{"compound": "TiSc3Mg2S8", "space_group": "R-3m", "method": "r2SCAN", "width of the fully spin-polarized energy window below the VBM [eV]": 1.39, "fully spin-polarised energy range at the bottom of the conduction band [eV]": 0.31}
{"compound": "ZnCe6Si2S14", "space_group": "P3", "method": "r2SCAN", "width of the fully spin-polarized energy window below the VBM [eV]": 1.31, "fully spin-polarised energy range at the bottom of the conduction band [eV]": 0.24}